DFT results

When AlPd2Ca2 [C2/c] is calculated with r²SCAN, the density ρ is 4.91 g/cm^3, the cohesive energy is 3.98 eV/atom and the electronic density of states at the Fermi level N(E_F) is 0.29 per eV per atom.
We ran r²SCAN+U on Fe2CuF6 [P-1] and found that its density ρ is 4.52 g/cm^3 and its decomposition energy ΔE_d (compound minus competing phases) is 97 meV/atom.
We ran r²SCAN on ZnLi2F4 [C2/m] and found that its density ρ is 3.24 g/cm^3, its decomposition energy ΔE_d (compound minus competing phases) is 28 meV/atom and its cohesive energy is 4.04 eV/atom.
We ran optB86b-vdW on SnInSeBr [P4/nmm] and found that its density ρ is 5.26 g/cm^3 and its decomposition energy ΔE_d (compound minus competing phases) is 51 meV/atom.
We ran GGA-PBE on Rb2O3 [I-43d] and found that its density ρ is 3.52 g/cm^3, its decomposition energy ΔE_d (compound minus competing phases) is -6 meV/atom, its cohesive energy is 3.09 eV/atom and its electronic density of states at the Fermi level N(E_F) is 1.96 per eV per atom. As measured, it has a density of 3.53 g/cm³ (273 K).
When MgSrSiSe4 [I-4] is calculated with GGA-PBE, the density ρ is 3.92 g/cm^3 and the cohesive energy is 3.73 eV/atom.
When CrOF2 [I4_1/amd] is calculated with r²SCAN+U, the density ρ is 2.86 g/cm^3 and the decomposition energy ΔE_d (compound minus competing phases) is 133 meV/atom.
We ran r²SCAN on NiTbGe [Pnma] and found that its density ρ is 9.09 g/cm^3, its decomposition energy ΔE_d (compound minus competing phases) is -34 meV/atom and its electronic density of states at the Fermi level N(E_F) is 0.59 per eV per atom.
We ran GGA-PBE on Cu2ScLi3Ge2 [I-42d] and found that its density ρ is 4.97 g/cm^3, its decomposition energy ΔE_d (compound minus competing phases) is 32 meV/atom, its cohesive energy is 3.33 eV/atom and its electronic density of states at the Fermi level N(E_F) is 0.09 per eV per atom.
We ran r²SCAN on NbZn2Ga [I4/mmm] and found that its density ρ is 7.79 g/cm^3, its cohesive energy is 3.17 eV/atom and its electronic density of states at the Fermi level N(E_F) is 0.387 per eV per atom.
We ran r²SCAN on CdCe [P4/mmm] and found that its density ρ is 7.16 g/cm^3, its decomposition energy ΔE_d (compound minus competing phases) is 11 meV/atom and its cohesive energy is 2.78 eV/atom.
We ran r²SCAN+rVV10 on AgTlTe [P6_3/mmc] and found that its density ρ is 8.35 g/cm^3, its cohesive energy is 2.90 eV/atom and its electronic density of states at the Fermi level N(E_F) is 0.002 per eV per atom.
When Cu2Fe2TeS3 [C2] is calculated with r²SCAN, the density ρ is 4.86 g/cm^3, the decomposition energy ΔE_d (compound minus competing phases) is 39 meV/atom and the cohesive energy is 3.94 eV/atom.
When Rb2MgVF6 [Fm-3m] is calculated with r²SCAN+U, the density ρ is 4.28 g/cm^3 and the decomposition energy ΔE_d (compound minus competing phases) is -3 meV/atom.
We ran r²SCAN on Cu3LiSeS [P2_1/m] and found that its density ρ is 4.39 g/cm^3 and its cohesive energy is 3.56 eV/atom.
When SbSF [Cc] is calculated with r²SCAN+D4, the density ρ is 4.55 g/cm^3.
When MoV2O6 [P4_2/mnm] is calculated with r²SCAN, the density ρ is 5.26 g/cm^3, the decomposition energy ΔE_d (compound minus competing phases) is 2 meV/atom, the cohesive energy is 6.01 eV/atom and the electronic density of states at the Fermi level N(E_F) is 0.39 per eV per atom.
We ran GGA-PBEsol on SnGaIr [F-43m] and found that its density ρ is 11.02 g/cm^3 and its electronic density of states at the Fermi level N(E_F) is 0.57 per eV per atom.
When BePbSiO4 [Cc] is calculated with r²SCAN, the density ρ is 5.91 g/cm^3, the decomposition energy ΔE_d (compound minus competing phases) is 5 meV/atom and the cohesive energy is 5.78 eV/atom.
When ZrBeO2S [C222_1] is calculated with GGA-PBE, the density ρ is 4.89 g/cm^3, the decomposition energy ΔE_d (compound minus competing phases) is 206 meV/atom and the cohesive energy is 6.24 eV/atom.
We ran r²SCAN+rVV10 on BiPbRb [Imm2] and found that its density ρ is 7.45 g/cm^3, its decomposition energy ΔE_d (compound minus competing phases) is -41 meV/atom, its cohesive energy is 2.54 eV/atom and its electronic density of states at the Fermi level N(E_F) is 0.19 per eV per atom.
When PdNa2Cl4 [I4/m] (ISPIN = 1) is calculated with r²SCAN, the density ρ is 2.84 g/cm^3.
When MgOHF [P2_1/m] is calculated with vdW-DF3-opt2, the density ρ is 2.51 g/cm^3 and the decomposition energy ΔE_d (compound minus competing phases) is 11 meV/atom. Measurements on MgOHF (phase not stated) find a density of 2.743 g/cm³ (X-ray density, X-ray cell volume).
When Re2SiAs2 [P-4c2] is calculated with r²SCAN+rVV10, the density ρ is 12.03 g/cm^3, the decomposition energy ΔE_d (compound minus competing phases) is 162 meV/atom and the cohesive energy is 5.44 eV/atom.